DFT results

monoclinic Ag3WBr2Cl6 (space group C2/m, no. 12); r2SCAN+U+rVV10; Js: 0.039 T; P(EF): 100 %
orthorhombic Pd14AuZn (space group Amm2, no. 38); r2SCAN; density of states at the Fermi energy: 1.08 per eV per atom
LaScGe2O7 (space group C2), at 600 K; r2SCAN; frequency at 50% cumulative lattice thermal conductivity: 64 cm⁻¹; frequency at 90% cumulative lattice thermal conductivity: 320 cm⁻¹
rhombohedral Zr4CuC2N (space group R-3m, no. 166); r2SCAN; average Bader volume per Zr atom: 12.5 Å^3; average Bader volume per Cu atom: 21.3 Å^3; average Bader volume per C atom: 14.4 Å^3; average Bader volume per N atom: 13.3 Å^3
triclinic C14H13BClF2N3O (space group P-1, no. 2); r2SCAN+rVV10 shifted to the HSE06 gap; calculated absorption onset relative to the band gap: 0.11 eV; photon energy at which the direct absorption coefficient reaches 10 μm⁻¹: 2.42 eV; 589 nm absorption coefficient due to k-conserving transitions: 0.00 per μm; photovoltaic efficiency limit of a 0.5 μm film from direct optical transitions: 14.9 %
monoclinic BaGe7N10 (space group Pc, no. 7); r2SCAN; NN Ge–N separation: 1.78 Å; NN Ba–N separation: 2.84 Å
C7H5NSSe (space group P21/c); r2SCAN+rVV10; conduction-band effective mass: 2.60 m_e
cubic BaFeO3 (space group Pm-3m, no. 221), B_O, substitution level 1/24; r2SCAN; average distance from the dopant site to its 2 nearest neighbors: 1.382 Å; per-atom volume change ΔV/V0: 10.85 %
rhombohedral K2Be2AmF8 (space group R-3m, no. 166); HSE06; calculated Eg: 2.46 eV
tetragonal ZrPd9Bi2 (space group P4/mmm, no. 123); r2SCAN; magnitude of e²qQ/h at the Bi site: 62.1 MHz; highest nuclear quadrupole resonance frequency of bismuth: 10.4 MHz
hexagonal TaAu5 (space group P-62m, no. 189); r2SCAN; bulk modulus B: 181 GPa
Nb2SC MAX phase (space group P63/mmc, no. 194); PET-MAD-S 1.6 (machine-learned potential); E_f: -0.99 eV/atom
tetragonal Zr5Ge2Te (space group I4/mcm, no. 140); r2SCAN; resistivity × MFP, worst axis: 29.7 ×10⁻¹⁶ Ω m²
ZnGa2SnN4 (space group I-42m); r2SCAN (remark: doubtful); mean clamped-ion dielectric constant: 6.416; zero-frequency electronic refractive index (directional average): 2.533
rhombohedral NaSrGeNbO6 (space group R3, no. 146); the RPA on the bulk modulus (on PBEsol's orbitals); RPA bulk modulus: 182 GPa
monoclinic AgGeTe2 (space group C2/m, no. 12); r2SCAN+rVV10; calculated density: 6.18 g/cm^3; cohesive energy: 3.14 eV/atom; electronic density of states at the Fermi level N(EF): 0.128 per eV per atom